Simulation summary

When CrMoCo8 in P4/m is calculated with r2SCAN (remark: doubtful; another spin order may be lower), the total spin moment per formula unit is 10.96 μB. We ran r2SCAN on AlPd<sub>6</sub>Cr in #65 and found that its total magnetic moment per formula unit is 0.00 μB. We ran HISS on Bi<sub>2</sub>Mn<sub>2</sub>Ba in #164 (remark: not the ground state) and found that its net moment is 10.00 μB/formula unit. When HgSe in #62 is calculated with rev-vdW-DF2, the total spin moment is 0.00 μB per formula unit. When AgS<sub>3</sub> in #5 is calculated with r²SCAN+rVV10, the total spin moment is 0.00 μB per formula unit. We ran r2SCAN on KAlO<sub>4</sub>H<sub>4</sub> in #88 and found that its magnetic moment per formula unit is 0.00 μB. When NbTa<sub>5</sub>C<sub>3</sub> in #157 is calculated with r2SCAN, the net moment per formula unit is 0.00 μB. We ran HSE06 on InCd<sub>2</sub>LiS<sub>4</sub> in #121 and found that its magnetic moment per formula unit is 0.00 μB. When HfMoVTe6 in P3m1 is calculated with HSE06 (remark: another spin order may be lower), the magnetic moment is 1.66 μB per formula unit. When Ni<sub>2</sub>Ag<sub>3</sub>O<sub>6</sub> in #12 is calculated with r2SCAN, the net moment per formula unit is 1.0 μB. We ran r2SCAN on MgNi2Ti2O8 in Cmce (remark: another spin order may be lower) and found that its net moment per formula unit is 2.00 μB. When tetragonal scheelite VBiO<sub>4</sub> is calculated with r2SCAN, the net moment per formula unit is 0.00 μB.